Computed values

| formula | symmetry | functional | remark | magnetic moment [μB/formula unit] |
|---|---|---|---|---|
| SrCoPd | P21/m, monoclinic | r2SCAN | the magnetic order is undecided | 1.82 |
| Sr3UO6 | P21/c | r2SCAN+rVV10 | - | 0.00 |
| NbMoF6 | P4/mmm, tetragonal | HSE06 | doubtful; other calculations of this phase find no net moment | 3.00 |
| MgF2·5H2O | C2/c, monoclinic | r2SCAN+D3 | - | 0.00 |
| Ho4S3 | R-3m, rhombohedral | r2SCAN | 4f moments left out | 0.00 |
| NbMn8Ni3 | P3m1 | LDA | - | 0.00 |
| Ba2CaOsO6 | Fm-3m | WC | - | 1.83 |
| Mg3CH3Br5 | P31m, trigonal | r2SCAN+rVV10 | - | 0.00 |
| LaAlO3 | C2/m, monoclinic | r2SCAN | - | 0.00 |
| ZrCrGe | Pnma, orthorhombic | r2SCAN | - | 0.00 |
| CaAl2Si2-type BaCd2As2 | P-3m1, trigonal | r2SCAN+rVV10 | - | 0.00 |
| CsNiZn3F9 | P-6c2, hexagonal | r2SCAN | another spin order may be lower | 2.00 |
| TiWCN | P3m1, trigonal | PBEsol | another spin order may be lower | 0.59 |
| MgTlAlGeAs4 | I-4 | r2SCAN+rVV10 | - | 0.00 |
| HoSnGe | Cmcm, orthorhombic | r2SCAN | 4f moments left out | 0.00 |
| VBr2Cl | C2/m, monoclinic | r2SCAN+U+rVV10 | - | 0.00 |
| IrTeI | P21/c | r2SCAN+rVV10 | - | 0.00 |
| Rb3MnO4 | I-42m, tetragonal | TM | other calculations of this phase find no net moment | 2.0 |
| CoPdCu | Imm2, orthorhombic | PBEsol | another spin order may be lower | 2.10 |
| LiH2AsO4 | Fdd2, orthorhombic | r2SCAN+rVV10 | - | 0.00 |
| CeCoGa | C2/m, monoclinic | PBEsol | - | 0.00 |
| Cd4Te2SeS | I-42m | HSE06+D3 | - | 0.00 |
| KZr2N2Se2 | R-3m, rhombohedral | r2SCAN | - | 0.00 |
| Sr3ThSe7 | Imm2, orthorhombic | r2SCAN+rVV10 | - | 0.00 |